Simulation summary

SevenNet-0 (machine-learned potential) gives ZrTa3Pt2Ge4 (Cm) a unit cell volume (Z = 2) of 345.8 Å³ and a volume per atom of 17.29 Å³.
r2SCAN+SOC gives NbWMo2 (Imm2) a volume of the conventional unit cell (8 atoms) of 129.7 Å³.
r2SCAN+rVV10 gives BaAgAsTe3 (P21/m) a conventional cell volume (12 atoms) of 366.5 Å³ and a volume per atom of 30.54 Å³.
hybrid DFT (HSE06) gives CsScW2O8 (P-3m1) a unit-cell volume (12 atoms) of 247.9 Å³ and a volume per atom of 20.66 Å³.
DFT-PBEsol predicts that zinc-blende indium nitride has a cell volume (Z = 4) of 124.2 Å³.
DFT (LDA) gives VRuSi (F-43m) a conventional cell volume (12 atoms) of 179.0 Å³ and a volume per atom of 14.92 Å³.
DFT (r2SCAN) gives Hg2Zn2SeTe3 (P1) a unit cell volume (8 atoms) of 243.5 Å³.
DFT-PBE predicts that TiOBr (Pmmn) (remark: it relaxed far from the starting structure) has a unit cell volume of 125.6 Å³ and a number of atoms in the cell of 6.
optB86b-vdW gives Hg4(BF4)F (P1) a cell volume (Z = 1) of 202.8 Å³.
DFT-PBE predicts that GaScN2 (P-4m2) has a unit cell volume of 53.57 Å³ and a number of formula units Z of 1.
DFT (r2SCAN) gives HgF2·H2O (P21/c) a volume of the conventional unit cell (48 atoms) of 526.1 Å³.
r2SCAN+rVV10 predicts that Zr3Tc2Ag (P4/mmm) has a unit cell volume (6 atoms) of 110.6 Å³.
DFT (r2SCAN) predicts that Ga8Ge (Fmmm) has a cell volume (36 atoms) of 653.0 Å³.
mBEEF gives NaAgZnSnS4 (I-4) a volume of the conventional unit cell (16 atoms) of 386.0 Å³ and a volume per atom of 24.12 Å³.
DFT-PBEsol predicts that Mn2Fe2Pt5Ni7 (P2) has a unit-cell volume (16 atoms) of 197.8 Å³.
r2SCAN+U gives Cs2TlUBr6 (Pmmn) a unit cell volume of 912.0 Å³, a number of atoms in the cell of 20 and a volume per atom of 45.60 Å³.
DFT (r2SCAN) gives YWN3 (Pnma) a unit cell volume of 296.8 Å³, a number of atoms in the cell of 20 and a volume per atom of 14.84 Å³.
PET-OMat-S (machine-learned potential) gives 2H-copper indium oxide a unit cell volume (Z = 2) of 113.9 Å³ and a volume per atom of 14.24 Å³.
mBEEF predicts that chalcopyrite zinc tin arsenide has a unit cell volume (16 atoms) of 407.7 Å³.
DFT (r2SCAN) gives A15 V3Si (Pm-3n) a unit cell volume (8 atoms) of 102.3 Å³.
DFT (r2SCAN) gives ScMn2Al5 (I4/mmm) a unit-cell volume (16 atoms) of 247.2 Å³.
DFT-PBEsol predicts that B5NPAs3 (Imm2) has a volume of the unit cell (20 atoms) of 230.6 Å³.
DFT (r2SCAN) predicts that As4Se3 (tetraarsenic triselenide) (Pnma) has a unit cell volume (28 atoms) of 873.6 Å³.
DFT (r2SCAN) predicts that ScFe4Ge6 (Fmm2) has a volume of the conventional unit cell of 655.6 Å³, a number of formula units Z of 4 and a volume per atom of 14.90 Å³.
EAM (force field) predicts that CuAl2-type Ta2Ni has a cell volume (12 atoms) of 185.2 Å³.
DFT (r2SCAN) predicts that MnCoGa (Pnma) has a unit-cell volume (12 atoms) of 154.0 Å³.
DFT-PBEsol gives Sn2Ge3SSe4 (Cm) a cell volume V of 461.9 Å³ and a number of formula units Z of 2.
r2SCAN+D4 gives H2IBrO2 (P-1) a unit cell volume of 227.3 Å³ and a number of formula units Z of 2.
TPSS predicts that C15 Laves phase TaV2 has a volume of the conventional unit cell of 356.0 Å³ and a number of atoms in the cell of 24.
BLYP predicts that AlB2-type chromium diboride (P6/mmm) (remark: not the ground state; doubtful) has a unit cell volume (3 atoms) of 23.98 Å³.
DFT (r2SCAN) predicts that MoRhSi (Pnma) has a volume of the conventional unit cell (Z = 4) of 167.3 Å³.
DFT-PBEsol predicts that Ta3Ru (Immm) has a unit-cell volume (Z = 2) of 131.7 Å³.